Computed values

- Y₄TeS₂ (#166): r²SCAN V/N 26 Å³/atom
- SrCa₃Mn₃TiO₁₂ (#38): r²SCAN+U V/N 11 Å³/atom
- Hg₂Zn₂STe₃ (#6): HSE V/N 30 Å³/atom
- AgCd₂InS₄ (#121): PET-MAD-S 1.6 (machine-learned potential) V/N 25 Å³/atom